When Hf3Pd4Sn4 (P-43m) is calculated with DFT-r2SCAN, the volume of the conventional unit cell (11 atoms) is 252.1 Å³.
When La₃Y₃O₈(NO₃)₂ (P-1, no. 2) is calculated with DFT-r2SCAN, the volume of the conventional unit cell is 675.8 Å³ and the number of formula units Z is 2.
We ran GFN1-xTB (tight binding) on B₄N₃As (Pmm2, no. 25) (remark: doubtful: it relaxed to a cell whose proportions differ from the given one's by over 8%) and found that its volume of the conventional unit cell is 82.30 Å³ and its number of formula units Z is 1.
When cesium silver bromide (CsAg₂Br₃) (Cmcm, no. 63) is calculated with DFT-r2SCAN, the volume of the conventional unit cell (Z = 4) is 835.3 Å³.
We ran DFT (LDA) on Fe₃Ni₃Au₂ intermetallic (P2/m, no. 10) and found that its volume of the conventional unit cell (Z = 1) is 97.26 Å³ and its volume per atom is 12.16 Å³.
When Ni₂MnGa intermetallic (Fm-3m, no. 225) is calculated with HSEsol, the volume of the conventional unit cell is 194.6 Å³, the number of formula units Z is 4 and the volume per atom is 12.16 Å³.
We ran DFT-PBEsol on rubidium potassium silver telluride (RbKAg₂Te₂) (C2/m, no. 12) and found that its volume of the conventional unit cell (12 atoms) is 384.5 Å³.
We ran SevenNet-l3i5+D3(BJ) (machine-learned potential) on lanthanum bismuth selenide (La₃BiSe₃) (C2/m, no. 12) and found that its volume of the conventional unit cell is 985.4 Å³ and its number of formula units Z is 4.
When copper tin zinc oxide (CuSn₂ZnO₄) (P4/nmm, no. 129) is calculated with rVV10, the volume of the conventional unit cell is 247.1 Å³ and the number of formula units Z is 2.
We ran WC on Pb₂ZnSSe₂ (Imm2, no. 44) and found that its volume of the conventional unit cell (Z = 2) is 294.3 Å³.
When AgZn3InS5 (P1) is calculated with DFT-r2SCAN, the volume of the conventional unit cell (Z = 2) is 428.8 Å³.
When Al4AsSb3 (Amm2) is calculated with optB86b-vdW, the volume of the conventional unit cell is 449.6 Å³ and the number of atoms in the cell is 16.
We ran PET-OMat-S (machine-learned potential) on MoRu2Pt2Al4 (P3m1) and found that its volume of the conventional unit cell (Z = 1) is 156.6 Å³ and its volume per atom is 17.40 Å³.
When beryllium zinc phosphide (Be₅Zn₇P₈) (P-4m2, no. 115) is calculated with DFT-r2SCAN, the volume of the conventional unit cell is 1292 Å³, the number of atoms in the cell is 80 and the volume per atom is 16.15 Å³.
We ran DFT-r2SCAN on CaAsO2Cl (P21/m) and found that its volume of the conventional unit cell (10 atoms) is 179.0 Å³.
When FePd₃Ni₂ intermetallic (P2/m, no. 10) is calculated with SevenNet-l3i5 (machine-learned potential), the volume of the conventional unit cell is 80.29 Å³ and the number of formula units Z is 1.